CoTbSi (No. 129) / r²SCAN (remark: 4f moments left out) / M_tot per f.u. 0.00 μ_B
Ag2Ir2O7 (Imma) / r²SCAN / total spin moment per formula unit 0.00 μB
UNI (No. 129) / r²SCAN / total magnetic moment per formula unit 2.00 μB
Mn2MgC (No. 194) / r²SCAN / magnetic moment 0.00 μB/formula unit
CaMn2P2 (I4/mmm) / r²SCAN / total magnetic moment 0.00 μB per formula unit
VWO4 (No. 65) / r²SCAN / total spin moment 2.17 μB per formula unit
Pt2USi2 (No. 139) / GGA-PBEsol / total magnetic moment 0.00 μB per formula unit
C15 Fe2Zr (No. 227) / r²SCAN / total magnetic moment 3.56 μB/formula unit